Calculated properties

compound & space group & functional & remark & result \\
\hline
ZnSnAsSb & #9 & DFT (PBEsol) & - & unit cell volume (Z = 4) 445.8 Å³ \\
Ga5Al2NAs6 & Cm & GFN1-xTB (tight binding) & doubtful & unit cell volume 608.7 Å³; number of formula units Z 2 \\
Nb$_{2}$RuN & #187 & BLYP & - & unit cell volume (Z = 1) 57.20 Å³; volume per atom 14.30 Å³ \\
Rb$_{2}$CuMnCl$_{6}$ & #139 & r²SCAN+rVV10 & - & unit cell volume (Z = 2) 474.6 Å³ \\
Zr$_{5}$FeSb$_{3}$ & #193 & r2SCAN meta-GGA & - & unit cell volume 375.7 Å³; number of atoms in the cell 18 \\
AgHfS$_{2}$ & #160 & DFT (PBEsol) & - & unit cell volume (hexagonal axes, 12 atoms) 221.5 Å³ \\
FeZrVO6 & C2/m & PBE+U & - & unit cell volume (36 atoms) 560.2 Å³; volume per atom 15.56 Å³ \\
Ag$_{2}$ZnGeTe$_{4}$ & #121 & MACE-MPA-0 (machine-learned potential) & - & unit cell volume (16 atoms) 508.0 Å³ \\
Tl$_{2}$Pd$_{5}$Se$_{6}$ & #164 & r2SCAN meta-GGA & - & unit cell volume 279.2 Å³; number of formula units Z 1 \\
Tl2SnS3 & C2/m & BLYP & - & unit cell volume (Z = 4) 834.2 Å³ \\
Mg4GaSn2 & I4/mmm & r2SCAN meta-GGA & - & unit cell volume (14 atoms) 329.0 Å³ \\
FeUI$_{6}$ & #12 & r²SCAN+U+rVV10 & - & unit cell volume 638.1 Å³; number of atoms in the cell 16 \\